| compound | symmetry | method | magnetic moment [μB per formula unit] |
|---|---|---|---|
| tetragonal Pt₅AlSi | P4/mmm | PBEsol | 0.00 |